DFT results

Formula & Space group & Case & Theory & Remark & Result \\
\hline
Ag3(NO3)2(N3) & Cmc21 & - & r²SCAN & - & bulk modulus K 37 GPa \\
Cs2TiI2Cl4 & I4/mmm & - & r²SCAN+rVV10 shifted to the HSE06 gap & - & refractive index extrapolated to infinite wavelength 2.04; ε$_{inf}$ 4.15; index of refraction at 589 nm 2.25; Δn (long-wavelength limit) 0.177; birefringence value (Δn) at λ = 589 nm 0.302; direct optical absorption onset E$_{onset}$ at 1 μm⁻¹ 2.46 eV \\
PdTeSe$_{3}$ & P-1, no. 2 & - & HSE06 & - & computed smallest direct gap 0.58 eV; computed fundamental gap including spin–orbit effects 0.58 eV; computed smallest same-k valence-to-conduction gap with SOC 0.58 eV \\
Ag2SnSe3 & Imm2 & Cr on Sn's site, in the growth that favours it most & r²SCAN+rVV10 with HSE06 band edges & - & defect formation energy of the +1 charge state for E$_{F}$ at the valence band edge 1.74 eV; defect formation energy of the 0 charge state for E$_{F}$ at the valence band edge 1.32 eV; defect formation energy of the -1 charge state for E$_{F}$ at the valence band edge 1.67 eV \\
SrYCuS$_{3}$ & Pnma, no. 62 & for T = 300 K & r²SCAN & - & phononic part of the thermal conductivity 2.4 W/m·K; lattice thermal conductivity κ$_{l}$ in the absence of isotopic disorder 2.5 W/m·K; phonon thermal conductivity κ$_{ph}$ in grains of size 100 nm 1.9 W/m·K; lattice contribution to the thermal diffusivity 1.4 mm²/s; isochoric heat capacity per unit volume 1.76 MJ/(m³ K); anharmonic phonon line width in % of frequency (heat-capacity-weighted average) 1.9 \\
CsCuH$_{2}$ & R-3m, no. 166 & - & r²SCAN & - & E$_{hull}$ 81 meV atom⁻¹; cohesive energy 2.44 eV/atom; mass per unit volume 4.50 g/cm³ \\
GaV3O9 & P21/m & - & HSE06 & - & computed bandgap 1.70 eV \\
MoCoP & Pnma, no. 62 & - & r²SCAN & - & shear modulus μ 131 GPa; E 338 GPa; lateral contraction ratio ν 0.29; mass per unit volume 8.61 g/cm³; hydrostatic bulk modulus 265 GPa; universal anisotropic index 0.20 \\
Sn5GeSi3C & Cm & -4.5% biaxial strain in the (001) plane, other dimensions held & SOGGA & - & computed bandgap 0.00 eV \\
Ag$_{4}$CuSn$_{3}$Se$_{8}$ & C2/m, no. 12 & - & r²SCAN & - & magnetic moment 0.00 μB/atom \\
Zr$_{2}$Ni$_{3}$Si$_{4}$ & Cmce, no. 64 & - & r²SCAN & - & ε$_{2}$ at 3 eV excluding the intraband (Drude) term 15; ε$_{2}$ at 5 eV excluding the intraband (Drude) term 11 \\
Mg$_{2}$Zr$_{5}$O$_{12}$ & P-1, no. 2 & - & r²SCAN & - & mass per unit volume 5.26 g/cm³; decomposition energy (negative if stable) 33 meV atom⁻¹; cohesive energy 7.02 eV/atom \\
Mg2CrTaN4 & P2/m & +1.5% uniaxial strain along [100], other dimensions held & HSE06 & - & mean nearest-neighbor separation 2.126 Å; shortest center-to-vertex distance in the Mg coordination polyhedron 2.198 Å; longest Mg–X distance (X = first-shell neighbor) 2.230 Å \\
Sr$_{2}$Pt$_{2}$In & C2/c, no. 15 & (010)-oriented surface, slab thickness = 8.9 Å & HSE06 & - & mean density of states in a window of roughly ±0.2 eV centred on E$_{F}$ 0.380 states/eV per atom \\
Ta$_{5}$V & P4/mmm, no. 123 & uniaxial ε_[110] = +3%, ε$_{⊥}$ = 0 & PET-OMat-S (machine-learned potential) & - & lowest q = 0 optical phonon frequency ν$_{opt}$ (minus sign if imaginary) 43.58 1/cm \\
TaV$_{5}$Rh$_{2}$ & P-4m2, no. 115 & (001) plane strained biaxially by +2%, remaining dimensions unchanged & HSE06 & - & computed bandgap 0.00 eV \\
Y$_{6}$ZnTe$_{5}$ & C2/m, no. 12 & - & r²SCAN+rVV10 & - & electric field gradient (EFG) V$_{zz}$ at zinc nuclei 0.50 ×10²¹ V/m²; EFG asymmetry parameter η at the Zn site 0.76; modulus of the zinc nuclear quadrupole coupling e²Qq/h 1.48 MHz; frequency of the uppermost Zn NQR line 0.408 MHz \\
NaCaBeCl$_{5}$ & C2/c, no. 15 & - & r²SCAN+rVV10 & - & electric field gradient (EFG) V$_{zz}$ at sodium nuclei -1.15 ×10²¹ V/m²; EFG asymmetry parameter η at the Na site 0.80; modulus of the sodium nuclear quadrupole coupling e²Qq/h 2.88 MHz; frequency of the uppermost Na NQR line 1.59 MHz; electric field gradient (EFG) V$_{zz}$ at calcium nuclei -2.42 ×10²¹ V/m²; EFG asymmetry parameter η at the Ca site 0.53 \\
Mo$_{2}$FeB$_{2}$ & P4/mbm, no. 127 & - & r²SCAN & - & bulk modulus K 288 GPa \\
MgGa$_{2}$GeO$_{6}$ & P2$_{1}$/c, no. 14 & - & r²SCAN & - & bulk modulus K 157 GPa \\
Ge$_{2}$SeI$_{2}$ & R-3m, no. 166 & - & r²SCAN + SOC & - & r2SCAN band gap with spin-orbit coupling 1.08 eV \\
Zr$_{5}$TaC$_{2}$N$_{4}$ & P-6m2, no. 187 & neutral vacancy on the carbon sublattice, 48-atom supercell, referenced to the pure elements & HSE06 & doubtful: it includes the strain energy of another functional's geometry & energy of formation 1.54 eV \\
Fm-3m Mg2Sn(111) on P3121 GeO2(10-10) & - & - & r²SCAN+rVV10 & - & minimum interfacial distance 1.90 Å; interfacial dipole -1.41 eV \\
GdZn$_{3}$As$_{3}$ & P6$_{3}$/mmc, no. 194 & - & r²SCAN & - & computed bandgap 0.41 eV \\